Simulation summary

| formula | space group | case | theory | remark | surface energy [J/m²] |
|---|---|---|---|---|---|
| orthorhombic Ag$_{2}$MgGeS$_{4}$ | Pmn2$_{1}$ | (010) surface, outermost layer Ag$_{2}$S$_{2}$, subsurface GeS | r2SCAN | - | 0.2 |
| Fe8Co3 | C2/m | (10-1) surface | r2SCAN | - | 2.8 |
| Ni4O7 | P3m1 | (10-12) surface | r2SCAN | - | 0.5 |
| Cd1 Cu2 Ge1 S1 Se3 | Cm | (010) face, 4.0 Å thick | AM05 | doubtful: it includes the strain energy of another functional's geometry | 0.4 |
| orthorhombic Mg$_{2}$SnN | Pbcm | (110) surface | r2SCAN | perhaps lowered by a distortion | 0.8 |
| BaLaAlO4 | P212121 | (001) surface, ending in La over O | r2SCAN | - | 1.1 |
| BaLaNi2As2 | P-3m1 | (11-20) surface, 4.1 Å film | HSEsol | doubtful: it includes the strain energy of another functional's geometry | 1.1 |
| orthorhombic Zr$_{3}$P | Pnma | (001) surface | r2SCAN | - | 1.9 |
| tetragonal Fe$_{8}$N | I4/mmm | (101) surface, outermost layer a half-occupied layer of N, subsurface 3 Fe | r2SCAN | - | 2.4 |
| tetragonal LiPrSb | P4/nmm | (001) surface | r2SCAN | - | 0.7 |
| triclinic Bi$_{3}$SbO$_{7}$ | P$\bar{1}$ | (110) surface | r2SCAN | - | 0.4 |
| hexagonal La$_{3}$MnGaS$_{7}$ | P6$_{3}$ | (10$\bar{1}$0) surface, outermost layer S, subsurface S and La | r2SCAN | - | 0.8 |